r2SCAN meta-GGA predicts that TiPt14Cu in P4/mmm has a resistivity–mean free path product along the worst axis of 9.34 ×10⁻¹⁶ Ω m². r2SCAN meta-GGA gives YRhGe in P-62m a resistivity–mean free path product along the worst axis of 142 ×10⁻¹⁶ Ω m². r2SCAN meta-GGA gives La6In5Sn in Cmmm a resistivity–mean free path product along the worst axis of 38.1 ×10⁻¹⁶ Ω m². r2SCAN meta-GGA gives Ag2Zn in I4/mmm a resistivity–mean free path product along the worst axis of 9.26 ×10⁻¹⁶ Ω m². r2SCAN meta-GGA predicts that NiAgAu2 in P4/mmm has a resistivity–mean free path product along the worst axis of 29.9 ×10⁻¹⁶ Ω m². r2SCAN meta-GGA gives Y3Pd4Ge4 in Immm a resistivity–mean free path product along the worst axis of 19.5 ×10⁻¹⁶ Ω m². r2SCAN meta-GGA gives Zn2Ga4Al5 in P-1 a resistivity–mean free path product along the worst axis of 10.1 ×10⁻¹⁶ Ω m². r2SCAN meta-GGA gives Pd2SnSb in P-6m2 a resistivity–mean free path product along the worst axis of 13.3 ×10⁻¹⁶ Ω m². r²SCAN+rVV10 gives BaYS2 in R-3m a resistivity–mean free path product along the worst axis of 19.2 ×10⁻¹⁶ Ω m². r2SCAN meta-GGA gives Sr2CuAu4Sn3 in P-4m2 a resistivity–mean free path product along the worst axis of 33.6 ×10⁻¹⁶ Ω m². r2SCAN meta-GGA gives NiRhS4 in P2_1/c a resistivity–mean free path product along the worst axis of 43.4 ×10⁻¹⁶ Ω m². r2SCAN meta-GGA gives Y3RuIr2In2Sn in Amm2 a resistivity–mean free path product along the worst axis of 31.6 ×10⁻¹⁶ Ω m². r2SCAN meta-GGA predicts that Ba2In3Sn in Pmm2 has a resistivity–mean free path product along the worst axis of 41.8 ×10⁻¹⁶ Ω m². r2SCAN meta-GGA gives Sc5Mg6Zr in Cmmm a resistivity–mean free path product along the worst axis of 25.0 ×10⁻¹⁶ Ω m². r2SCAN meta-GGA predicts that parkerite-type Ni3Bi2Se2 has a resistivity–mean free path product along the worst axis of 32.1 ×10⁻¹⁶ Ω m². r2SCAN meta-GGA gives CaYPd2Si4 in Amm2 a resistivity–mean free path product along the worst axis of 26.3 ×10⁻¹⁶ Ω m². r2SCAN meta-GGA predicts that Mn2Ni3Zn in P4/mmm has a resistivity–mean free path product along the worst axis of 13.8 ×10⁻¹⁶ Ω m² and a transport spin polarization of 89 %. r²SCAN+rVV10 predicts that SrPdBi in I4_1md has a resistivity–mean free path product along the worst axis of 31.1 ×10⁻¹⁶ Ω m². r2SCAN meta-GGA gives YV6Sn2Ge4 in P6/mmm a resistivity–mean free path product along the worst axis of 39.2 ×10⁻¹⁶ Ω m². r2SCAN meta-GGA predicts that ordered Ba0.5Ca0.5Au in P4/mmm has a resistivity–mean free path product along the worst axis of 14.3 ×10⁻¹⁶ Ω m². r2SCAN meta-GGA gives CaSn in Cmcm a resistivity–mean free path product along the worst axis of 45.8 ×10⁻¹⁶ Ω m². r2SCAN meta-GGA gives Ca2Co3Ga9 in C2/c a resistivity–mean free path product along the worst axis of 61.8 ×10⁻¹⁶ Ω m². r2SCAN meta-GGA gives Zr3CTe3 in P2_1/m a resistivity–mean free path product along the worst axis of 431 ×10⁻¹⁶ Ω m². r2SCAN meta-GGA gives SrPd2Sb in Pnma a resistivity–mean free path product along the worst axis of 47.1 ×10⁻¹⁶ Ω m².